{"formula": "ZnHgS2", "sg": "P3m1", "xc": "LDA", "harmonic average of the effective mass of holes over crystal directions [mₑ]": 0.174}
{"formula": "InP (indium monophosphide)", "xc": "GLLB-SC", "harmonic average of the effective mass of holes over crystal directions [mₑ]": 0.181, "measured": "hole mass = 0.4 m_e (averaged)"}
{"formula": "Li3Sb", "sg": "Fm-3m", "case": "+1.6% uniaxial strain along [110]", "xc": "GLLB-SC", "harmonic average of the effective mass of holes over crystal directions [mₑ]": 0.314}
{"formula": "RbBiS2", "sg": "R-3m", "xc": "LDA", "harmonic average of the effective mass of holes over crystal directions [mₑ]": 0.744}
{"formula": "MgSn₂GeO₄", "sg": "Cm", "xc": "rev-vdW-DF2", "harmonic average of the effective mass of holes over crystal directions [mₑ]": 1.467}
{"formula": "InB₃N₄", "sg": "P4̄3m", "xc": "revTPSS", "harmonic average of the effective mass of holes over crystal directions [mₑ]": 1.039}
{"formula": "BeCdSi₂P₄", "sg": "I4̄", "xc": "PBE", "harmonic average of the effective mass of holes over crystal directions [mₑ]": 0.310, "G_VRH [GPa]": 51.84, "VRH-averaged elastic modulus E [GPa]": 128.8, "single-crystal elastic constant C11 [GPa]": 131.8, "single-crystal elastic constant C12 [GPa]": 56.06}
{"formula": "rock-salt strontium monotelluride", "case": "biaxially strained by -1.2% in the (110) plane", "xc": "GLLB-SC", "harmonic average of the effective mass of holes over crystal directions [mₑ]": 0.405}